[PET-OMat-S (machine-learned potential)] tetragonal Ti2Au2AlIn (space group No. 115) (remark: without LO-TO splitting): maximum zone-center phonon frequency (no LO-TO splitting) = 281 1/cm
[r²SCAN+U] Ruddlesden–Popper Sr4Cr3O10 (remark: without LO-TO splitting): maximum zone-center phonon frequency (no LO-TO splitting) = 623 1/cm